DFT results

Compound, Symmetry, System, Theory, Remark, Result
Ga7Te10 (gallium telluride), "R32, No. 155", at a temperature of 600 K, r²SCAN+rVV10, -, median free path of the heat carriers 64 nm; median velocity of the phonons responsible for heat conduction 1.6 km/s; median relaxation time of heat-carrying phonons 38 ps
BaSr4Ca3, P4/nmm, -, r2SCAN, -, 5p orbital population per Ba atom (occupied states) 6.0; normalized first moment of the occupied Ba 5p projected density of states about E_F -14.47 eV
K2VO(P2O7), P4bm, -, r²SCAN+U, -, magnetic moment 0.0 μ_B/atom
YAuSi (yttrium gold silicide), "P63mc, No. 186", -, PBEsol, -, ΔH_f -0.9 eV atom⁻¹
Mo2SSe3, "P-3m1, No. 164", -, rVV10, -, minimum optical phonon frequency ω_min at the Γ point (imaginary modes negative) -231.3 cm^-1
C4H5AgN4S2, "P-1, No. 2", -, r²SCAN+rVV10, -, B/G 2.81; longitudinal speed of sound 2.87 km/s; speed of sound (transverse waves) 1.41 km/s; average sound speed v_avg 1.59 km/s; T_Debye 205 K; minimal lattice thermal conductivity (k_min) 0.60 W/(m·K)
PbCl2-type BaBrCl, Pnma, interstitial H, "the study of a defect (r²SCAN+rVV10, against HSE06's band edges)", -, mid-gap defect formation energy in the most favourable chemical-potential limit 2.15 eV
MgMnGa intermetallic, "P21/m, No. 11", -, r2SCAN, -, magnitude of the Mn quadrupole coupling constant 18.4 MHz; maximum manganese nuclear quadrupole resonance (NQR) frequency 5.24 MHz; gallium electric field gradient (V_zz) 8.91 ×10²¹ V/m²; (V_xx − V_yy)/V_zz at the Ga site 0.19; magnitude of the Ga quadrupole coupling constant 36.8 MHz; maximum gallium nuclear quadrupole resonance (NQR) frequency 18.5 MHz
Ca2Ag4InAl3 intermetallic, "P-4m2, No. 115", -, r2SCAN, -, D(E_F) 0.42 per eV per atom
Pt2NiAl intermetallic, "Fm-3m, No. 225", -, r2SCAN, -, shortest Pt–Al distance 2.60 angstrom; shortest Pt–Ni distance 2.60 angstrom
ErMn2 intermetallic, "P63/mmc, No. 194", "(10-10)-oriented surface, Er2Mn-terminated, with Mn beneath", r2SCAN, -, direction-averaged surface stress (tensile positive) 1.4 N/m
Cu3Ga3Te4Se2, "C2, No. 5", (201)-oriented surface, r²SCAN+rVV10, -, surface energy per unit area 0.6 J m⁻²
CdPtSi, Pnma, -, HSE06, -, density of electronic states g(E) within roughly 0.4 eV on either side of the Fermi level 0.225 states/eV per atom
LaY2As3, P-3m1, -, r²SCAN+rVV10, -, 450 nm reflectance 34 %; 550 nm reflectance 34 %; 633 nm reflectance 36 %; 650 nm reflectance 36 %
AgHg2GaS4, I-42m, interstitial H, HSE06, -, E(+/0) - E_VBM 1.19 eV; E_CBM - E(+/0) 0.00 eV
BaLaBS4, "P21/m, No. 11", -, r2SCAN, -, energy above the ground-state hull 0.0 meV/atom; E_coh 5.27 eV atom⁻¹; calculated density 4.24 g/cc
Bi2ScInO6 (bismuth scandium indium oxide), "R3, No. 146", -, r2SCAN, -, 5s orbital population per In atom (occupied states) 0.5; In 5s-band center vs. VBM (occupied states) -5.13 eV; 5p orbital population per In atom (occupied states) 0.7; In 5p-band center vs. VBM (occupied states) -3.50 eV; 2p orbital population per O atom (occupied states) 5.0; O 2p-band center vs. VBM (occupied states) -2.26 eV
La2Zr2O5Te2, I4/mmm, -, r2SCAN, -, ΔH_f -3.1 eV atom⁻¹
Pb2Nd2ZnW2O12, "R-3, No. 148", -, HSE06, -, magnetic moment 0.3 μ_B/atom
WMo3 intermetallic, "Fm-3m, No. 225", P = 5 GPa, revTPSS, -, computed band-gap energy 0.0 eV
"a-N-Si (42.9 at.% Si, balance N)", -, "Cr at the Si position (Cr_Si), site-averaged value, E_F = E_v, elemental references Cr (bcc, A2) and Si", r2SCAN, the same calculation in HSE06 failed its lab check in oxides; a learned potential made the glass, formation energy of the +1 charge state 2.11 eV; formation energy of the 0 charge state 2.22 eV; formation energy of the -1 charge state 3.69 eV; formation energy of the -2 charge state 6.42 eV
KBC4O8, "Cmcm, No. 63", -, r2SCAN, -, potassium electric field gradient (V_zz) 2.38 ×10²¹ V/m²; (V_xx − V_yy)/V_zz at the K site 0.70; magnitude of the K quadrupole coupling constant 3.47 MHz; maximum potassium nuclear quadrupole resonance (NQR) frequency 1.87 MHz; boron electric field gradient (V_zz) -0.49 ×10²¹ V/m²; (V_xx − V_yy)/V_zz at the B site 0.24
BaCaZnP2 (barium calcium zinc phosphide), "Cmc21, No. 36", -, r²SCAN+rVV10, -, ΔH_f -1.2 eV atom⁻¹
PtSTe, "P21/m, No. 11", "(010)-oriented surface, thickness t = 13.6 Å", PBEsol, -, surface energy per unit area 1.0 J m⁻²
Ba3Bi2ThO9, P-3m1, -, r2SCAN, -, bismuth electric field gradient (V_zz) -2.65 ×10²¹ V/m²; (V_xx − V_yy)/V_zz at the Bi site 0.00; magnitude of the Bi quadrupole coupling constant 27.0 MHz; maximum bismuth nuclear quadrupole resonance (NQR) frequency 4.50 MHz; thorium electric field gradient (V_zz) -6.70 ×10²¹ V/m²; (V_xx − V_yy)/V_zz at the Th site 0.00
Ca2FeAl2Si3O12(OH), P21/m, -, HSE06, -, computed E_g (direct) 3.75 eV
silicon nitride (10-10) (P31c)/KYS2(10-14) (R-3m) interface, -, -, r²SCAN+rVV10, -, work of separation (WoS) 1.11 J m⁻²; smallest cross-interface atomic separation 2.11 angstrom; interface dipole Δ 0.93 eV
Ag2ZnF4, Pbca, -, r2SCAN, -, magnetic moment 0.0 μ_B/atom
Zr2PdAl3 intermetallic, "P63/mmc, No. 194", -, r2SCAN, -, "real part ε_1 of the complex permittivity for 633 nm light 1.3; optical dielectric constant (imaginary part, 633 nm) 20"
RhSn2, I4/mcm, "Ge substituting for Sn, 1 in 16", r²SCAN+rVV10, -, substitutional energy 0.4 eV
Ti2SiSn, "I-4m2, No. 119", in the unit cell of Ti2AlSn, PBEsol, -, minimum optical phonon frequency ω_min at the Γ point (imaginary modes negative) 121.4 cm^-1; phonon-limited basal-plane resistivity at 300 K 50.86 μΩ-cm; ρ_ph(300 K) along c 40.04 μΩ-cm; dimensionless electron–phonon coupling λ_el-ph 0.549; electron mean free path λ (300 K) 3.131 nm
Zn2Sn2Ge2P2BiAs, "P1, No. 1", 1:1 superlattice, PBEsol, -, density of electronic states g(E) within roughly 0.4 eV on either side of the Fermi level 0.177 states/eV per atom